First-principles data

NbNaTe2 (space group P63/mmc, no. 194); r²SCAN; unit-cell volume: 203.9 Å³; number of formula units Z: 2
ZrTiN2I2 (space group Pmm2); r2SCAN+D4; unit-cell volume: 137.1 Å³; number of atoms in the cell: 6
ZnNi (space group I41/amd, no. 141); r²SCAN; unit-cell volume (Z = 4): 93.20 Å³
MoTa2Si2 (space group P4/mbm, no. 127); LDA; unit-cell volume: 147.4 Å³; number of atoms in the cell: 10
HfSnP2O8 (space group C2/m, no. 12); r²SCAN; unit-cell volume (Z = 2): 333.8 Å³
Ag6CTe (space group P-6m2, no. 187); PET-OMAD-S (machine-learned potential); unit-cell volume: 147.9 Å³; number of formula units Z: 1
PbSi2C2Sn (space group P3m1, no. 156); PBEsol; unit-cell volume: 103.7 Å³; number of formula units Z: 1; volume per atom: 17.28 Å³
GaAl3As3Bi (space group R3m, no. 160); r2SCAN-L; unit-cell volume (hexagonal axes): 600.2 Å³; number of formula units Z: 3
O1-NiO2 (space group P-3m1, no. 164); MACE-MPA-0+D3(BJ) (machine-learned potential) (remark: doubtful: it relaxed to a cell whose proportions differ from the given one's by over 8%); unit-cell volume: 33.17 Å³; number of formula units Z: 1
NbTlO3 (space group R3m, no. 160); r²SCAN; unit-cell volume (hexagonal axes, Z = 3): 207.9 Å³
PtCs2H6 (space group Fm-3m, no. 225); PET-OMat-S (machine-learned potential); unit-cell volume: 739.2 Å³; number of atoms in the cell: 36; volume per atom: 20.53 Å³
Na2O (space group Fm-3m); r²SCAN; unit-cell volume: 164.8 Å³; number of formula units Z: 4